Calculated properties

[PBEsol] tetragonal GdMnSi [P4/nmm, No. 129]: conventional cell volume = 107.6 Å³, number of atoms in the cell = 6
[r2SCAN] monoclinic Fr4Rb3F8 [C2/m, No. 12]: conventional cell volume (30 atoms) = 843.6 Å³
[HSE06] orthorhombic CaB3C4N [Amm2, No. 38]: conventional cell volume = 208.6 Å³, number of formula units Z = 2
[LDA] tetragonal PbCd4S4Se [I-4m2, No. 119]: conventional cell volume (Z = 2) = 528.9 Å³, volume per atom = 26.45 Å³
[LDA] Ge5SiN8 [I-4]: conventional cell volume = 302.3 Å³, number of formula units Z = 2
[PBEsol] La3Pt4Ge2 [C2/m]: conventional cell volume (Z = 2) = 397.2 Å³, volume per atom = 22.07 Å³
[r2SCAN] Nb6Mo5Ru [Immm]: conventional cell volume = 396.5 Å³, number of atoms in the cell = 24
[SevenNet-l3i5 (machine-learned potential)] Ag3Al [Fm-3m]: conventional cell volume = 276.2 Å³, number of atoms in the cell = 16, volume per atom = 17.26 Å³